Simulation summary

* PaAg4F10 (I4/m): r2SCAN energy above the convex hull 17 meV/atom, cohesive energy of the solid 4.14 eV per atom, DOS at the Fermi level 0.76 per eV per atom, bare linear specific-heat coefficient γ_b 27.0 mJ/(mol K²), crystal density 6.44 g/cc, formation energy with SOC -2.370 eV per atom
* Al12Mg16P (R3m): r2SCAN energy above the convex hull 83 meV/atom, cohesive energy of the solid 2.55 eV per atom, DOS at the Fermi level 0.36 per eV per atom, bare linear specific-heat coefficient γ_b 24.6 mJ/(mol K²), crystal density 2.18 g/cc
* ZnIr2Co (R3m): r2SCAN energy above the convex hull 36 meV/atom, cohesive energy of the solid 5.20 eV per atom, DOS at the Fermi level 0.64 per eV per atom, bare linear specific-heat coefficient γ_b 6.08 mJ/(mol K²), crystal density 15.83 g/cc, formation energy with SOC -0.089 eV per atom
* TiNi3 (P63/mmc): r2SCAN energy above the convex hull 15 meV/atom, cohesive energy of the solid 5.11 eV per atom, DOS at the Fermi level 0.28 per eV per atom, bare linear specific-heat coefficient γ_b 2.60 mJ/(mol K²), crystal density 8.16 g/cc
* FeMnZr (Imma): r2SCAN energy above the convex hull 53 meV/atom, cohesive energy of the solid 4.66 eV per atom, DOS at the Fermi level 0.76 per eV per atom, bare linear specific-heat coefficient γ_b 5.37 mJ/(mol K²), crystal density 7.29 g/cc
* Ir4TaSc3 (I4/mmm): r2SCAN energy above the convex hull 73 meV/atom, cohesive energy of the solid 7.00 eV per atom, DOS at the Fermi level 0.59 per eV per atom, bare linear specific-heat coefficient γ_b 11.12 mJ/(mol K²), crystal density 13.6 g/cc, formation energy with SOC -0.919 eV per atom
* Sn2Mn (I4/mcm): r2SCAN energy above the convex hull 62 meV/atom, cohesive energy of the solid 3.22 eV per atom, DOS at the Fermi level 0.43 per eV per atom, bare linear specific-heat coefficient γ_b 3.06 mJ/(mol K²), crystal density 7.47 g/cc, formation energy with SOC 0.030 eV per atom [experiment: Sn2Mn (tetragonal, I4/mcm): formation enthalpy = -27.4 kJ/mol, or -0.0947 eV/atom (298 K)]
* AuSb3S (P2_1/m): r²SCAN+rVV10 energy above the convex hull 109 meV/atom, cohesive energy of the solid 3.09 eV per atom, DOS at the Fermi level 0.16 per eV per atom, bare linear specific-heat coefficient γ_b 1.90 mJ/(mol K²), crystal density 7.89 g/cc, formation energy with SOC -0.041 eV per atom
* Sn2Au6Sr (P4/mmm): r2SCAN energy above the convex hull 83 meV/atom, cohesive energy of the solid 3.49 eV per atom, DOS at the Fermi level 0.27 per eV per atom, bare linear specific-heat coefficient γ_b 5.67 mJ/(mol K²), crystal density 12.6 g/cc, formation energy with SOC -0.280 eV per atom
* Pt2NbTi (P4/mmm): r2SCAN energy above the convex hull 50 meV/atom, cohesive energy of the solid 6.43 eV per atom, DOS at the Fermi level 0.79 per eV per atom, bare linear specific-heat coefficient γ_b 7.44 mJ/(mol K²), crystal density 14.04 g/cc, formation energy with SOC -0.802 eV per atom
* SnPt6Ni2 (C2/m): r2SCAN energy above the convex hull 52 meV/atom, cohesive energy of the solid 5.38 eV per atom, DOS at the Fermi level 0.80 per eV per atom, bare linear specific-heat coefficient γ_b 17.01 mJ/(mol K²), crystal density 17.44 g/cc, formation energy with SOC -0.172 eV per atom
* Ni2AlSi (P21): r2SCAN energy above the convex hull 12 meV/atom, cohesive energy of the solid 4.96 eV per atom, DOS at the Fermi level 0.36 per eV per atom, bare linear specific-heat coefficient γ_b 3.36 mJ/(mol K²), crystal density 6.25 g/cc
* Y3Pd8In (R3m): r2SCAN energy above the convex hull 122 meV/atom, cohesive energy of the solid 4.72 eV per atom, DOS at the Fermi level 0.60 per eV per atom, bare linear specific-heat coefficient γ_b 17.2 mJ/(mol K²), crystal density 9.27 g/cc
* MnNiAl12 (Amm2): r2SCAN energy above the convex hull 44 meV/atom, cohesive energy of the solid 3.78 eV per atom, DOS at the Fermi level 0.34 per eV per atom, bare linear specific-heat coefficient γ_b 11.3 mJ/(mol K²), crystal density 3.46 g/cc
* PtZnSr2O6 (R-3): r2SCAN energy above the convex hull 34 meV/atom, cohesive energy of the solid 4.58 eV per atom, DOS at the Fermi level 0.36 per eV per atom, bare linear specific-heat coefficient γ_b 8.4 mJ/(mol K²), crystal density 7.12 g/cc, formation energy with SOC -1.822 eV per atom
* Rh3RuTi4 (P4/mmm): r2SCAN energy above the convex hull 31 meV/atom, cohesive energy of the solid 5.96 eV per atom, DOS at the Fermi level 0.94 per eV per atom, bare linear specific-heat coefficient γ_b 17.68 mJ/(mol K²), crystal density 8.52 g/cc
* Heusler Zn2AuCu (Fm-3m): r2SCAN energy above the convex hull 15 meV/atom, cohesive energy of the solid 2.72 eV per atom, DOS at the Fermi level 0.23 per eV per atom, bare linear specific-heat coefficient γ_b 2.20 mJ/(mol K²), crystal density 11.49 g/cc, formation energy with SOC -0.169 eV per atom
* ScTe5 (Cmcm): r²SCAN+rVV10 energy above the convex hull 60 meV/atom, cohesive energy of the solid 3.33 eV per atom, DOS at the Fermi level 0.26 per eV per atom, bare linear specific-heat coefficient γ_b 3.66 mJ/(mol K²), crystal density 5.63 g/cc, formation energy with SOC -0.540 eV per atom
* Ga5Co6Zr (Cmmm): r2SCAN energy above the convex hull 37 meV/atom, cohesive energy of the solid 4.26 eV per atom, DOS at the Fermi level 0.29 per eV per atom, bare linear specific-heat coefficient γ_b 8.3 mJ/(mol K²), crystal density 8.82 g/cc
* Sc2ZrAu6 (C2/m): r2SCAN energy above the convex hull 92 meV/atom, cohesive energy of the solid 4.52 eV per atom, DOS at the Fermi level 0.34 per eV per atom, bare linear specific-heat coefficient γ_b 7.29 mJ/(mol K²), crystal density 13.45 g/cc, formation energy with SOC -0.735 eV per atom
* Ti6FeP2 (P-62m): r2SCAN energy above the convex hull 84 meV/atom, cohesive energy of the solid 5.16 eV per atom, DOS at the Fermi level 0.66 per eV per atom, bare linear specific-heat coefficient γ_b 13.95 mJ/(mol K²), crystal density 5.09 g/cc
* InAuTi4 (Cmmm): r2SCAN energy above the convex hull 56 meV/atom, cohesive energy of the solid 4.38 eV per atom, DOS at the Fermi level 0.63 per eV per atom, bare linear specific-heat coefficient γ_b 9.00 mJ/(mol K²), crystal density 7.92 g/cc, formation energy with SOC -0.303 eV per atom
* InSb3 (Amm2): r²SCAN+rVV10 energy above the convex hull 81 meV/atom, cohesive energy of the solid 2.78 eV per atom, DOS at the Fermi level 0.27 per eV per atom, bare linear specific-heat coefficient γ_b 2.52 mJ/(mol K²), crystal density 6.76 g/cc, formation energy with SOC -0.020 eV per atom
* CaPt5P (P4/mmm): r2SCAN energy above the convex hull 85 meV/atom, cohesive energy of the solid 5.49 eV per atom, DOS at the Fermi level 0.33 per eV per atom, bare linear specific-heat coefficient γ_b 5.53 mJ/(mol K²), crystal density 15.42 g/cc, formation energy with SOC -0.602 eV per atom